DFT results

formula; space group; theory; mean LO phonon frequency ωLO [meV]
Au1 La1 O1; P4/nmm, No. 129; r²SCAN; 31
Li3P7; P212121; r²SCAN; 32
Nd2 O4 Se1 Si1; Pbcm, No. 57; r²SCAN; 36